tetragonal SmMnSbO (P4/nmm)
functional: r2SCAN shifted to the HSE06 gap
refractive index n (λ → ∞): 3.14
high-frequency dielectric constant: 9.88
real part of the complex refractive index at 589 nm: 3.77
Δn (long-wavelength limit): 0.202
birefringence Δn at 589 nm: 0.000
direct optical absorption onset E_onset at 1 μm⁻¹: 1.45 eV

monoclinic SrTi4O8 (C2/m)
functional: r2SCAN+U shifted to the HSE06 gap
refractive index n (λ → ∞): 2.17
high-frequency dielectric constant: 4.72
real part of the complex refractive index at 589 nm: 2.30
Δn (long-wavelength limit): 0.506
birefringence Δn at 589 nm: 0.851
direct optical absorption onset E_onset at 1 μm⁻¹: 1.64 eV

CsNa2Cd2F7 (I4/mmm)
functional: r2SCAN shifted to the HSE06 gap
refractive index n (λ → ∞): 1.49
high-frequency dielectric constant: 2.21
real part of the complex refractive index at 589 nm: 1.50
Δn (long-wavelength limit): 0.002
birefringence Δn at 589 nm: 0.002
Vd: 72

elpasolite Rb2NaAlF6 (Fm-3m)
functional: r2SCAN shifted to the HSE06 gap
refractive index n (λ → ∞): 1.42
high-frequency dielectric constant: 2.03
real part of the complex refractive index at 589 nm: 1.43
Vd: 120
direct optical absorption onset E_onset at 1 μm⁻¹: 9.82 eV
calculated onset energy in excess of the band gap Eg: 0.36 eV